First-principles data

Within HSE (33% exact exchange), GaN grown in a hydrogen ambient (10^−1 bar, 1400 °C, anion share 1) with Mg at a doping level of 10^18.2 cm⁻³ and given a post-growth anneal at 900 °C (remark: hydrogen from H2 or its compound with the anion, whichever gives it the lower chemical potential) is found to have an acceptor level of 0.461 eV. Within HSE (33% exact exchange) defect calculations, GaAs–GaP mixed crystal with 40% GaP and Be impurities at a density of 10^17.9 cm⁻³ (growth conditions: 600 °C, anion share 0.7) is found to have an acceptor level of 0.0280 eV. Within HSE (25% exact exchange in Si, 33% in Ge), gallium-doped germanium grown at 800 °C with a dopant concentration of 10^19.75 cm⁻³ is found to have an acceptor level of 0.00983 eV. Within HSE06 defect energies with PBEsol spin-orbit shift, GaSe–InSe mixed crystal with 30% InSe and Cd impurities at a density of 10^16.15 cm⁻³ (growth conditions: 510 °C, anion share 1) is found to have an acceptor level of 0.221 eV. Within VASP (PBEsol), hexagonal 4H-SiC grown at T = 2175 °C (anion share 1) and doped to 10^19.5 cm⁻³ with beryllium and to 10^19.5 cm⁻³ with tin is found to have an acceptor level of 0.293 eV, a log10 of the solubility per cm³ of 18.94 and a supersaturation of 0.870 eV. CuScO₂:Mg (N_Mg = 10^17.5 cm⁻³, T_growth = 1100 °C, anion share = 0.8, Cu share = 1) was studied in VASP (PBEsol with hybrid band edges), where its acceptor level equals 0.256 eV. Within HSE06 with charged-cell correction, aluminum-doped 4H-SiC with a doping concentration of 10^19.5 cm⁻³, grown at 1850 °C and anion share 1 is found to have an acceptor level of 0.213 eV. Within HSE (25% exact exchange in Si, 33% in Ge), Si with 25% Ge, doped with 10^19.5 cm⁻³ Ga, grown at 600 °C is found to have an acceptor level of 0.0410 eV.